Crystal & Symmetry & System & Functional & Remark & Result \\
\hline
ZnLi2Si2 & I41/amd, no. 141 & - & DFT (r2SCAN) & - & formation energy -0.20 eV/atom \\
tungsten disulfide & - & Br_{S} defect in a sheet, 1 out of 24 & DFT (LDA) & doubtful: it includes the strain energy of another functional's geometry & substitutional energy 2.02 eV \\
BiSb5Te9 & Cm & sheet, 1 layer & PBE+D3(BJ) & - & cleavage energy Ecl 0.46 J m-2 \\
ZrNiSi & P-62m & - & DFT-PBE & - & formation energy -0.85 eV/atom \\
ScOs2Si2 & Pbcm & - & DFT (r2SCAN) & - & crystal density 10.84 g/cm^3; cohesive energy 6.61 eV/atom; DOS(EF) 0.38 per eV per atom \\
In2AlSb3 & I-4m2 & - & DFT (r2SCAN) & - & length of lattice vector a 4.543 angstrom; cell parameter along the c axis 19.30 angstrom; crystal density 5.185 g/cm^3; average nearest-neighbor distance ⟨dNN⟩ 2.763 angstrom \\
ZrNi2Si2 & I4/mmm & (103) surface & RPBE & - & H adsorption energy (RPBE) -0.12 eV \\
barium platinate & C2/m, no. 12 & - & hybrid DFT (HSE06) & - & calculated minimum direct band gap 3.75 eV \\
ζ′-SnAu5 & - & uniaxially strained by +0.8% along [0001] & DFT-PBEsol & - & DOS within ~0.2 eV of EF 0.249 states/eV per atom; direction-averaged Drude plasma frequency 6.121 eV; in-plane Drude plasma frequency 6.500 eV; c-axis Drude plasma frequency 5.280 eV; ρ0λ averaged over transport directions 13.08 10⁻¹⁶ Ω m²; product of resistivity and electron mean free path in the ab plane 11.47 10⁻¹⁶ Ω m² \\
dysprosium oxytelluride & C2/c, no. 15 & - & DFT (r2SCAN) & - & crystal density 8.38 g/cm^3; signed distance to the hull of all other phases (positive above) -128 meV per atom \\
Rb2MgVF6 & Pmma & - & DFT (r2SCAN) & - & formation energy -3.24 eV/atom \\
AuCu3-type In3Y & - & biaxially strained by -4.5% in the (001) plane, cell otherwise fixed & DFT-PBE & - & DOS within ~0.2 eV of EF 0.456 states/eV per atom; strain-induced change in total energy 59.48 meV per atom; average in-plane stress (σxx + σyy)/2 (tensile > 0) -7.839 GPa \\